DFT results

We ran DFT (r2SCAN) on tetragonal IrFe5 in P4/mmm, no. 123 and found that its colour CIELAB (L*) is 77, its colour CIELAB (a*) is 1, its colour CIELAB (b*) is 1 and its colour CIELAB (C*) is 1.
We ran DFT (r2SCAN) on trigonal Zn2Pt3Hf in P-3m1, no. 164 and found that its colour CIELAB (L*) is 76, its colour CIELAB (a*) is 6, its colour CIELAB (b*) is 14 and its colour CIELAB (C*) is 15.
We ran DFT (r2SCAN) on tetragonal Pt3IrSc2Ge4 in P-4m2, no. 115 and found that its colour CIELAB (L*) is 77, its colour CIELAB (a*) is -2, its colour CIELAB (b*) is 5 and its colour CIELAB (C*) is 5.
When tetragonal Pt2RhW in I-4m2, no. 119 is calculated with DFT (r2SCAN), the colour CIELAB (L*) is 84, the colour CIELAB (a*) is -4, the colour CIELAB (b*) is -1 and the colour CIELAB (C*) is 4.
When orthorhombic InBaSb in Pnma, no. 62 is calculated with r2SCAN+rVV10, the colour CIELAB (L*) is 74, the colour CIELAB (a*) is -3, the colour CIELAB (b*) is 1 and the colour CIELAB (C*) is 3.
We ran DFT (r2SCAN) on monoclinic Y6C3OS2 in C2/m, no. 12 and found that its colour CIELAB (L*) is 62, its colour CIELAB (a*) is 0.00, its colour CIELAB (b*) is 4 and its colour CIELAB (C*) is 4.
When trigonal AlBa3Sb2O9 in P-3m1, no. 164 is calculated with DFT (r2SCAN), the colour CIELAB (L*) is 38, the colour CIELAB (a*) is 3, the colour CIELAB (b*) is 7 and the colour CIELAB (C*) is 7.
When Nd2Re3B6 in C2/c is calculated with DFT (r2SCAN), the colour CIELAB (L*) is 75, the colour CIELAB (a*) is 1, the colour CIELAB (b*) is 2 and the colour CIELAB (C*) is 3.